Calculated properties

Calculations on the (11-20) wurtzite SiC surface (SiC termination above SiC) with r²SCAN yield a surface energy γ of 2.9 J/m^2. In the lab, SiC (phase not stated) shows a mean surface energy of 2.8 J/m² (ceramic). With r²SCAN, we obtain for IrRuNi2 (space group I-4m2) a computed band gap of 0.0 eV. Calculations on CsMgMn2I8 (space group R-3) with r²SCAN+U+rVV10 yield a Mn-projected spin moment magnitude from a calculation with spin-orbit coupling of 4.44 Bohr magnetons and a total spin magnetization with SOC of 9.13 μB per formula unit. With r²SCAN+rVV10, we obtain for Na3BaSr2As2P (space group Amm2) a Ba 5p PDOS per atom integrated over occupied states of 6.0, a normalized first moment of the occupied Ba 5p projected density of states about the VBM of -13.16 eV, an As 4s PDOS per atom integrated over occupied states of 1.8, a normalized first moment of the occupied As 4s projected density of states about the VBM of -9.06 eV, an As 4p PDOS per atom integrated over occupied states of 4.9 and a normalized first moment of the occupied As 4p projected density of states about the VBM of -1.01 eV. With r²SCAN+rVV10 shifted to the HSE06 gap, we obtain for C4H2KN5O6 (space group P21/c) a real part of the refractive index for E ∥ b at 589 nm of 1.85, a refractive index n for 589 nm light polarised at 38° to the c axis of 2.03 and a 589 nm refractive index along an indicatrix axis inclined at 45° to a of 2.21. With r²SCAN+rVV10, we obtain for Cs2NaP7 (space group P21/c) an average Bader volume of Cs of 39.4 Å^3, an average Bader volume of Na of 10.4 Å^3 and an average Bader volume of P of 28.6 Å^3. Calculations on Al3Pd2IrSc3 (space group P-62m) with r²SCAN (remark: metallic, and in good metals electrons carry most of the heat) yield a bulk-to-shear modulus ratio of 4.24, a P-wave velocity V_P of 4.97 km/s, a v_t of 2.10 km/s, an average sound velocity of 2.38 km/s, a Debye characteristic temperature of 273 K and a minimum lattice contribution to the thermal conductivity of 0.76 W/(m K). Calculations on rutile (TiO2) with rVV10 yield a computed band gap of 1.8 eV. In experiments on it, the band gap is 3.0 eV (rutile, direct).